Simulation summary

r2SCAN meta-GGA run on CaIrAl (space group Pnma) finished: stiffness coefficient c44 = 58.4 GPa, stiffness coefficient c55 = 36.8 GPa, stiffness coefficient c66 = 35.6 GPa
r2SCAN meta-GGA run on TaCrP (space group Pnma) finished: stiffness coefficient c11 = 410 GPa, stiffness coefficient c12 = 188 GPa, stiffness coefficient c13 = 110 GPa, stiffness coefficient c22 = 378 GPa, stiffness coefficient c23 = 159 GPa, stiffness coefficient c33 = 404 GPa
r2SCAN meta-GGA run on SrAg₂Au₃ (space group P6/mmm) finished: stiffness coefficient c11 = 124 GPa, stiffness coefficient c12 = 68.6 GPa, stiffness coefficient c13 = 71.7 GPa, stiffness coefficient c33 = 161 GPa, stiffness coefficient c44 = 26.5 GPa
r2SCAN meta-GGA run on Y2Cu2Ge3 (space group Cmcm) finished: stiffness coefficient c44 = 65.2 GPa, stiffness coefficient c55 = 85.0 GPa, stiffness coefficient c66 = 63.9 GPa
r2SCAN meta-GGA run on Pb3O4 (space group Pbam) finished: stiffness coefficient c11 = 54.2 GPa, stiffness coefficient c12 = 13.7 GPa, stiffness coefficient c13 = 14.6 GPa, stiffness coefficient c22 = 103 GPa, stiffness coefficient c23 = 37.0 GPa, stiffness coefficient c33 = 148 GPa
r2SCAN meta-GGA run on NbReSi (space group Ima2) finished: stiffness coefficient c11 = 298 GPa, stiffness coefficient c12 = 224 GPa, stiffness coefficient c13 = 205 GPa, stiffness coefficient c22 = 416 GPa, stiffness coefficient c23 = 166 GPa, stiffness coefficient c33 = 447 GPa
r2SCAN+U+rVV10 run on RbTiI3 (space group P1) finished: stiffness coefficient c45 = 0.0 GPa, stiffness coefficient c46 = -0.1 GPa, stiffness coefficient c56 = 0.0 GPa
r2SCAN meta-GGA run on SrAg₂Au (space group Cmcm) finished: stiffness coefficient c11 = 96.4 GPa, stiffness coefficient c12 = 43.1 GPa, stiffness coefficient c13 = 58.7 GPa, stiffness coefficient c22 = 105 GPa, stiffness coefficient c23 = 45.5 GPa, stiffness coefficient c33 = 79.6 GPa
r2SCAN meta-GGA run on AgBi₂S₃Cl (space group P2₁/m) finished: stiffness coefficient c46 = -4.4 GPa
r2SCAN+rVV10 and r2SCAN run on C₃H₅CdNO₂S (space group P2₁2₁2₁) finished: stiffness coefficient c44 = 12.8 GPa, stiffness coefficient c55 = 15.9 GPa, stiffness coefficient c66 = 26.2 GPa
r2SCAN meta-GGA run on SrHfSi3O9 (space group P-6c2) finished: stiffness coefficient c11 = 175 GPa, stiffness coefficient c12 = 65.4 GPa, stiffness coefficient c13 = 84.4 GPa, stiffness coefficient c33 = 214 GPa, stiffness coefficient c44 = 53.9 GPa
r2SCAN meta-GGA run on Zn₂Si₂AsP₃ (space group C2) finished: stiffness coefficient c44 = 71.1 GPa, stiffness coefficient c55 = 50.4 GPa, stiffness coefficient c66 = 73.7 GPa, stiffness coefficient c15 = -17.7 GPa, stiffness coefficient c25 = 2.3 GPa, stiffness coefficient c35 = 16.3 GPa
r2SCAN meta-GGA run on Mg₆Ir₂Au (space group P3̄m1) finished: stiffness coefficient c11 = 170 GPa, stiffness coefficient c12 = 70.3 GPa, stiffness coefficient c13 = 39.3 GPa, stiffness coefficient c33 = 165 GPa, stiffness coefficient c44 = 17.4 GPa, stiffness coefficient c14 = -20.4 GPa
r2SCAN+rVV10 run on HgCd2Te3 (space group Cc) finished: stiffness coefficient c11 = 64.9 GPa, stiffness coefficient c12 = 33.7 GPa, stiffness coefficient c13 = 29.8 GPa, stiffness coefficient c22 = 64.9 GPa, stiffness coefficient c23 = 29.9 GPa, stiffness coefficient c33 = 69.1 GPa
r2SCAN+rVV10 and r2SCAN run on Cd₂SeS (space group P3m1) finished: stiffness coefficient c11 = 78.8 GPa, stiffness coefficient c12 = 50.6 GPa, stiffness coefficient c13 = 43.7 GPa, stiffness coefficient c33 = 88.8 GPa, stiffness coefficient c44 = 12.6 GPa, stiffness coefficient c14 = -0.9 GPa
r2SCAN meta-GGA run on CaGeF₄ (space group Amm2) finished: stiffness coefficient c11 = 141 GPa, stiffness coefficient c12 = 47.5 GPa, stiffness coefficient c13 = 41.7 GPa, stiffness coefficient c22 = 113 GPa, stiffness coefficient c23 = 40.2 GPa, stiffness coefficient c33 = 95.5 GPa